DFT results

LuNaSi (F-43m)
functional: r²SCAN, from the elastic constants
compressional wave speed in the polycrystal: 4.27 km s⁻¹
S-wave velocity VS of the polycrystalline aggregate: 2.49 km s⁻¹
Debye temperature θD calculated from elastic constants: 279 K